Formula; Space group; System; Theory; Result
TlIn2NpCl6; C2/m; -; r2SCAN+rVV10 shifted to the HSE06 gap; "refractive index along the b axis at 589 nm 1.94; RI at 589 nm (17° from the c axis) 1.96; n (λ = 589 nm, E at 13° to a) 1.99"
CaYRh2; Fm-3m; on the lattice of CaYPt2; rMS-RPBEl; "density of states N(E) averaged over approximately E_F ± 0.2 eV 0.397 states/eV per atom; mean carrier speed at the Fermi energy 7.604 10⁵ m/s"
LaAlNpO6; P-31c; -; r2SCAN+U; "5d orbital population per La atom (occupied states) 1.0; VBM-referenced center of mass of the occupied La 5d partial DOS -2.83 eV; 4f orbital population per La atom (occupied states) 0.2; VBM-referenced center of mass of the occupied La 4f partial DOS -1.83 eV; 3p orbital population per Al atom (occupied states) 0.6; VBM-referenced center of mass of the occupied Al 3p partial DOS -3.79 eV"
Cd3HgZn2Te6; P3m1; -; PET-OMat-S (machine-learned potential); minimum optical phonon frequency ω_min at the Γ point (imaginary modes negative) 17.74 cm⁻¹